{"formula": "Ta6Sr3Si4O26", "sg": "P-62m", "case": "Sr-site Sm (Sm_Sr)", "xc": "r2SCAN with HSE06 band edges", "remark": "4f levels left out", "(0/+1) CTL above the VBM [eV]": 4.70, "(0/+1) CTL below the CBM [eV]": 0.01}
{"formula": "4H-aluminum nitride", "case": "antisite N on the Al sublattice (N_Al), Wyckoff site 2a, x = 0, y = 0, z = 0", "xc": "HSE06 hybrid DFT", "remark": "further charges may be stable", "(-2/-1) CTL above the VBM [eV]": 3.93, "(-2/-1) CTL below the CBM [eV]": 1.38}